r²SCAN run on FeGa (R-3m), at 600 K finished: frequency at 50% cumulative lattice thermal conductivity for 100 nm grains = 54 cm-1, frequency at 90% cumulative lattice thermal conductivity for 100 nm grains = 159 cm-1
r²SCAN run on 6H-perovskite Ba3ZnRu2O9, at 600 K finished: frequency at 50% cumulative lattice thermal conductivity for 100 nm grains = 62 cm-1, frequency at 90% cumulative lattice thermal conductivity for 100 nm grains = 342 cm-1
r2SCAN+U run on Ni2PdF6 (P-31m), at 600 K finished: frequency at 50% cumulative lattice thermal conductivity for 100 nm grains = 77 cm-1, frequency at 90% cumulative lattice thermal conductivity for 100 nm grains = 173 cm-1
r²SCAN run on Mg2Se3O8 (C2/c), at 300 K finished: frequency at 50% cumulative lattice thermal conductivity for 100 nm grains = 58 cm-1, frequency at 90% cumulative lattice thermal conductivity for 100 nm grains = 267 cm-1
r²SCAN run on magnesium sulfide (R3m), at 600 K finished: frequency at 50% cumulative lattice thermal conductivity for 100 nm grains = 113 cm-1, frequency at 90% cumulative lattice thermal conductivity for 100 nm grains = 209 cm-1
r²SCAN run on La3In2Ga3O12 (Ia-3d), at 300 K finished: frequency at 50% cumulative lattice thermal conductivity for 100 nm grains = 62 cm-1, frequency at 90% cumulative lattice thermal conductivity for 100 nm grains = 164 cm-1
r²SCAN run on Zn2ScSbO6 (R3), at 600 K finished: frequency at 50% cumulative lattice thermal conductivity for 100 nm grains = 70 cm-1, frequency at 90% cumulative lattice thermal conductivity for 100 nm grains = 290 cm-1
r2SCAN+rVV10 run on CrMo2Se2S4 (R3m), at 600 K finished: frequency at 50% cumulative lattice thermal conductivity for 100 nm grains = 114 cm-1, frequency at 90% cumulative lattice thermal conductivity for 100 nm grains = 172 cm-1